Simulation summary

Within MACE-MPA-0 (machine-learned potential), Pd3PtGe2Si2 (Pm, No. 6) is found to have a unit cell volume (Z = 1) of 125.3 Å³.